First-principles data

1. TaAl12 (Im-3): PET-OMat-S (machine-learned potential) cell volume V (26 atoms) 450.8 Å³, volume per atom 17.34 Å³